Computed values

At the PBEsol level, MoHf₂N in Immm shows a volume per atom of 15.7 Å³ per atom.

At the r2SCAN level, Sc₄Ca₃O₈ in C2/m shows a formation energy from the elements of -3.38 eV atom⁻¹.

At the HSE06 level, the Cl–N complex (Cl_Se–N_Se) in 2H-tungsten diselenide (remark: shallow levels aren't counted) shows a sole stable charge state q of 0 e.

At the r2SCAN+rVV10 level, C₁₀H₁₄CuIS₂ in C2/m shows a formation energy from the elements of -0.09 eV atom⁻¹.